First-principles data

amorphous Sn79Ga21 oxide; r2SCAN+rVV10 (remark: a learned potential made the glass; this method failed its lab check; its conductivities tend to be low); Allen-Feldman thermal conductivity (100 K): 0.447 W/(m K); Allen-Feldman thermal conductivity (150 K): 0.605 W/(m K); Allen-Feldman thermal conductivity (200 K): 0.717 W/(m K); Allen-Feldman thermal conductivity (250 K): 0.797 W/(m K); Allen-Feldman thermal conductivity (400 K): 0.923 W/(m K); Allen-Feldman thermal conductivity (500 K): 0.962 W/(m K)
non-crystalline Ge₅Sb₁₇Te₂₀Se₅₈ (at.%); r2SCAN+rVV10 (remark: a learned potential made the glass; this method failed its lab check; its conductivities tend to be low); Allen-Feldman thermal conductivity (600 K): 0.148 W/(m K)
non-crystalline C₄₇Si₄₆H₇ (ρ = 2.672 g/cm³); r2SCAN+rVV10 (remark: a learned potential made the glass; this method failed its lab check; its conductivities tend to be low); Allen-Feldman thermal conductivity (600 K): 1.54 W/(m K)
non-crystalline (HfO₂)₀.₅₆(SiO₂)₀.₂₉₇(La₂O₃)₀.₁₄₃; r2SCAN+rVV10 (remark: a learned potential made the glass; this method failed its lab check; its conductivities tend to be low); Allen-Feldman thermal conductivity (600 K): 0.780 W/(m K)
non-crystalline B₂₆C₆₅N₉ (at.%, ρ = 2.812 g/cm³); r2SCAN+rVV10 (remark: a learned potential made the glass; this method failed its lab check; its conductivities tend to be low); Allen-Feldman thermal conductivity (600 K): 3.09 W/(m K)
non-crystalline Si₃₀Te₇₀ (at.%); r2SCAN+rVV10 (remark: a learned potential made the glass; this method failed its lab check; its conductivities tend to be low); Allen-Feldman thermal conductivity (100 K): 0.0993 W/(m K); Allen-Feldman thermal conductivity (150 K): 0.105 W/(m K); Allen-Feldman thermal conductivity (200 K): 0.108 W/(m K); Allen-Feldman thermal conductivity (250 K): 0.110 W/(m K); Allen-Feldman thermal conductivity (400 K): 0.112 W/(m K); Allen-Feldman thermal conductivity (500 K): 0.113 W/(m K)
non-crystalline (Al₂O₃)₀.₂₉₉(PbO)₀.₂₉₉(GeO₂)₀.₂₀₈(ZrO₂)₀.₁₉₅; r2SCAN+rVV10 (remark: a learned potential made the glass; this method failed its lab check; its conductivities tend to be low); Allen-Feldman thermal conductivity (600 K): 0.796 W/(m K)
non-crystalline (SnO₂)₀.₆₉₆(In₂O₃)₀.₂₄₂(SiO₂)₀.₀₆₂; r2SCAN+rVV10 (remark: a learned potential made the glass; this method failed its lab check; its conductivities tend to be low); Allen-Feldman thermal conductivity (600 K): 0.867 W/(m K)
non-crystalline In₉Sb₂₇Se₅₄S₁₀ (at.%); r2SCAN+rVV10 (remark: a learned potential made the glass; this method failed its lab check; its conductivities tend to be low); Allen-Feldman thermal conductivity (600 K): 0.174 W/(m K)
non-crystalline In₇Te₂₄Se₆₉ (at.%); r2SCAN+rVV10 (remark: a learned potential made the glass; this method failed its lab check; its conductivities tend to be low); Allen-Feldman thermal conductivity (600 K): 0.139 W/(m K)
non-crystalline C₉₅H₅ (ρ = 3.084 g/cm³); r2SCAN+rVV10 (remark: a learned potential made the glass; the glass is under strong stress; this method failed its lab check; its conductivities tend to be low); Allen-Feldman thermal conductivity (600 K): 3.68 W/(m K)
non-crystalline (La₂O₃)₀.₂₅(SrO)₀.₄₃₇(ZrO₂)₀.₂₁₂(HfO₂)₀.₁; r2SCAN+rVV10 (remark: a learned potential made the glass; this method failed its lab check; its conductivities tend to be low); Allen-Feldman thermal conductivity (600 K): 0.785 W/(m K)
amorphous Ta52Ti48 oxide; r2SCAN+rVV10 (remark: a learned potential made the glass; this method failed its lab check; its conductivities tend to be low); Allen-Feldman thermal conductivity (600 K): 0.966 W/(m K)
non-crystalline (La₂O₃)₀.₄₃(Ga₂O₃)₀.₃₇(Nb₂O₅)₀.₂; r2SCAN+rVV10 (remark: a learned potential made the glass; this method failed its lab check; its conductivities tend to be low); Allen-Feldman thermal conductivity (100 K): 0.399 W/(m K); Allen-Feldman thermal conductivity (150 K): 0.523 W/(m K); Allen-Feldman thermal conductivity (200 K): 0.608 W/(m K); Allen-Feldman thermal conductivity (250 K): 0.667 W/(m K); Allen-Feldman thermal conductivity (400 K): 0.760 W/(m K); Allen-Feldman thermal conductivity (500 K): 0.788 W/(m K)
amorphous Si44Te56; r2SCAN+rVV10 (remark: a learned potential made the glass; this method failed its lab check; its conductivities tend to be low); Allen-Feldman thermal conductivity (100 K): 0.112 W/(m K); Allen-Feldman thermal conductivity (150 K): 0.120 W/(m K); Allen-Feldman thermal conductivity (200 K): 0.124 W/(m K); Allen-Feldman thermal conductivity (250 K): 0.127 W/(m K); Allen-Feldman thermal conductivity (400 K): 0.130 W/(m K); Allen-Feldman thermal conductivity (500 K): 0.131 W/(m K)
non-crystalline (SiO₂)₀.₆₃₉(TiO₂)₀.₃₁₄(Nb₂O₅)₀.₀₄₇; r2SCAN+rVV10 (remark: a learned potential made the glass; this method failed its lab check; its conductivities tend to be low); Allen-Feldman thermal conductivity (100 K): 0.441 W/(m K); Allen-Feldman thermal conductivity (150 K): 0.594 W/(m K); Allen-Feldman thermal conductivity (200 K): 0.697 W/(m K); Allen-Feldman thermal conductivity (250 K): 0.771 W/(m K); Allen-Feldman thermal conductivity (400 K): 0.906 W/(m K); Allen-Feldman thermal conductivity (500 K): 0.955 W/(m K)
amorphous Si68Ca32 oxynitride with 23% N; r2SCAN+rVV10 (remark: a learned potential made the glass; this method failed its lab check; its conductivities tend to be low); Allen-Feldman thermal conductivity (100 K): 0.447 W/(m K); Allen-Feldman thermal conductivity (150 K): 0.623 W/(m K); Allen-Feldman thermal conductivity (200 K): 0.743 W/(m K); Allen-Feldman thermal conductivity (250 K): 0.828 W/(m K); Allen-Feldman thermal conductivity (400 K): 0.974 W/(m K); Allen-Feldman thermal conductivity (500 K): 1.03 W/(m K)
non-crystalline Ge₁₅As₁₁Se₅₅S₁₉ (at.%); r2SCAN+rVV10 (remark: a learned potential made the glass; this method failed its lab check; its conductivities tend to be low); Allen-Feldman thermal conductivity (600 K): 0.133 W/(m K)
non-crystalline P₁₄Te₃₉Se₄₇ (at.%); r2SCAN+rVV10 (remark: a learned potential made the glass; this method failed its lab check; its conductivities tend to be low); Allen-Feldman thermal conductivity (600 K): 0.133 W/(m K)
non-crystalline (Al₂O₃)₀.₆₅₃(BaO)₀.₃₄₇; r2SCAN+rVV10 (remark: a learned potential made the glass; this method failed its lab check; its conductivities tend to be low); Allen-Feldman thermal conductivity (600 K): 1.05 W/(m K)
non-crystalline Ge₃₈Se₃₄S₂₈ (at.%); r2SCAN+rVV10 (remark: a learned potential made the glass; this method failed its lab check; its conductivities tend to be low); Allen-Feldman thermal conductivity (100 K): 0.155 W/(m K); Allen-Feldman thermal conductivity (150 K): 0.169 W/(m K); Allen-Feldman thermal conductivity (200 K): 0.176 W/(m K); Allen-Feldman thermal conductivity (250 K): 0.180 W/(m K); Allen-Feldman thermal conductivity (400 K): 0.184 W/(m K); Allen-Feldman thermal conductivity (500 K): 0.185 W/(m K)
amorphous Sn54Al24Zn22 oxide; r2SCAN+rVV10 (remark: a learned potential made the glass; this method failed its lab check; its conductivities tend to be low); Allen-Feldman thermal conductivity (100 K): 0.418 W/(m K); Allen-Feldman thermal conductivity (150 K): 0.571 W/(m K); Allen-Feldman thermal conductivity (200 K): 0.681 W/(m K); Allen-Feldman thermal conductivity (250 K): 0.760 W/(m K); Allen-Feldman thermal conductivity (400 K): 0.888 W/(m K); Allen-Feldman thermal conductivity (500 K): 0.927 W/(m K)
non-crystalline Al₀.₅₂Si₀.₃Y₀.₁₈O₁.₃₄₈N₀.₂₀₁; r2SCAN+rVV10 (remark: a learned potential made the glass; this method failed its lab check; its conductivities tend to be low); Allen-Feldman thermal conductivity (100 K): 0.455 W/(m K); Allen-Feldman thermal conductivity (150 K): 0.671 W/(m K); Allen-Feldman thermal conductivity (200 K): 0.830 W/(m K); Allen-Feldman thermal conductivity (250 K): 0.946 W/(m K); Allen-Feldman thermal conductivity (400 K): 1.14 W/(m K); Allen-Feldman thermal conductivity (500 K): 1.21 W/(m K)
amorphous Sb49In19Te32; r2SCAN+rVV10 (remark: a learned potential made the glass; this method failed its lab check; its conductivities tend to be low); Allen-Feldman thermal conductivity (600 K): 0.171 W/(m K)